Computed values

Compound	Symmetry	System	Method	Result
CaLa2Ir	R-3m	-	DFT-r2SCAN	L* 69; a* coordinate in CIELAB color space 11; CIELAB yellow-blue coordinate b* 13; chroma C* 17
SrNiIrGaGe	P4/nmm	-	DFT-r2SCAN	shear modulus μ 34 GPa; elastic modulus 92 GPa
PtAuAg2	R-3m	4 + 4 superlattice	MACE-MPA-0 (machine-learned potential)	formation enthalpy -0.03 eV/atom
F-43m GaN(110) on Pnma CaZrO3(100)	-	-	r²SCAN+rVV10	W_sep 2.31 J m-2; closest atomic contact across the interface 1.85 Å; interface dipole potential step ΔV 0.855 eV